Task: estimate the GGA-PBEsol result for Al2PAs [P3m1].
Answer: unit cell volume 86.43 Å³ and number of atoms in the cell 4

Task: estimate the EAM (force field) result for CoPt2Cu [P4/mmm, no. 123].
Answer: unit cell volume 51.41 Å³ and number of formula units Z 1

Task: estimate the r²SCAN result for Pa2Au2In [P4/mbm, no. 127].
Answer: unit cell volume (10 atoms) 242.7 Å³

Q: What does MACE-MPA-0 (machine-learned potential) give for inverse Heusler Mn2CoGe [F-43m]?
A: The unit cell volume is 190.2 Å³ and the number of formula units Z is 4.